Ba₄As₂O (001)/InSbS₃ (001) junction / r2SCAN+rVV10 with HSE06 band edges / valence offset (film less substrate): 1.82 eV / conduction offset (film less substrate): 0.797 eV
BaNiF₆ (101̄0)/monoclinic HfZrO₄ (001) [ferroelectric hafnia (100)] junction / r2SCAN+rVV10 with HSE06 band edges / valence offset (film less substrate): -2.43 eV / conduction offset (film less substrate): -4.17 eV
CaMnO₃ (010)/monoclinic HfZrO₄ (001) [ferroelectric hafnia (100)] junction / r2SCAN+rVV10 with HSE06 band edges / valence offset (film less substrate): 1.45 eV / conduction offset (film less substrate): -2.36 eV
MgGeP₂ (110)/AgAlS₂ (110) junction / r2SCAN+rVV10 (remark: not checked against measurements) / valence offset (film less substrate): 0.65 eV / conduction offset (film less substrate): -0.19 eV